Calculated properties

Q: What does r2SCAN+rVV10 give for C20H20N2O8Zn (P-1)?
A: The mean N Bader volume is 13.4 Å³, the mean H Bader volume is 5.0 Å³, the mean Zn Bader volume is 9.0 Å³, the mean C Bader volume is 9.3 Å³ and the mean O Bader volume is 15.3 Å³.

Task: estimate the r2SCAN meta-GGA result for Cu2Lu (Imma).
Answer: mean Lu Bader volume 15.1 Å³ and mean Cu Bader volume 17.3 Å³

Q: What does r2SCAN meta-GGA give for Nb5SrO8 (P4/m)?
A: The mean Sr Bader volume is 17.3 Å³, the mean Nb Bader volume is 11.8 Å³ and the mean O Bader volume is 12.6 Å³.

Q: What does r2SCAN meta-GGA give for RhCr4CuSe8 (F-43m)?
A: The mean Cu Bader volume is 15.0 Å³, the mean Cr Bader volume is 10.7 Å³, the mean Rh Bader volume is 20.8 Å³ and the mean Se Bader volume is 25.6 Å³.

Task: estimate the r2SCAN+rVV10 result for EuFrCl3 (P4/mbm).
Answer: mean Fr Bader volume 45.2 Å³, mean Eu Bader volume 19.8 Å³ and mean Cl Bader volume 35.9 Å³

Task: estimate the r2SCAN meta-GGA result for CsNaSiF6 (P312).
Answer: mean Cs Bader volume 37.4 Å³, mean Na Bader volume 8.5 Å³, mean Si Bader volume 2.3 Å³ and mean F Bader volume 16.1 Å³

Task: estimate the r2SCAN meta-GGA result for V2Ca6N6H (R-3).
Answer: mean Ca Bader volume 12.8 Å³, mean V Bader volume 10.8 Å³, mean N Bader volume 17.9 Å³ and mean H Bader volume 14.9 Å³

Q: What does r2SCAN meta-GGA give for Bi2Pd8Sb (C2/m)?
A: The mean Pd Bader volume is 16.9 Å³, the mean Bi Bader volume is 20.1 Å³ and the mean Sb Bader volume is 17.2 Å³.

Q: What does r2SCAN meta-GGA give for MnZnSe2 (R3m)?
A: The mean Zn Bader volume is 14.9 Å³, the mean Mn Bader volume is 15.1 Å³ and the mean Se Bader volume is 32.7 Å³.

Q: What does r2SCAN+rVV10 give for BaAgPoF (P4/nmm)?
A: The mean Ba Bader volume is 25.6 Å³, the mean Ag Bader volume is 22.7 Å³, the mean Po Bader volume is 39.2 Å³ and the mean F Bader volume is 14.9 Å³.

Task: estimate the r2SCAN meta-GGA result for PdZr5 (P4/mmm).
Answer: mean Zr Bader volume 21.2 Å³ and mean Pd Bader volume 23.1 Å³

Q: What does r2SCAN meta-GGA give for ZnGa3Al2 (P-1)?
A: The mean Zn Bader volume is 15.5 Å³, the mean Ga Bader volume is 19.8 Å³ and the mean Al Bader volume is 13.0 Å³.

Q: What does r2SCAN meta-GGA give for NpMgPb2O8 (Cmmm)?
A: The mean Pb Bader volume is 13.9 Å³, the mean Mg Bader volume is 5.0 Å³, the mean Np Bader volume is 14.1 Å³ and the mean O Bader volume is 14.5 Å³.

Task: estimate the r2SCAN+U result for NiCoFeO4 (Imma).
Answer: mean Ni Bader volume 8.1 Å³, mean Co Bader volume 7.2 Å³, mean Fe Bader volume 9.6 Å³ and mean O Bader volume 11.0 Å³

Task: estimate the r2SCAN+rVV10 result for Bi2Ba6ON (Fm-3m).
Answer: mean Ba Bader volume 29.1 Å³, mean Bi Bader volume 57.8 Å³, mean O Bader volume 16.6 Å³ and mean N Bader volume 18.9 Å³

Q: What does r2SCAN meta-GGA give for Rh5Ti4Y (P4/mmm)?
A: The mean Y Bader volume is 15.2 Å³, the mean Ti Bader volume is 9.4 Å³ and the mean Rh Bader volume is 21.0 Å³.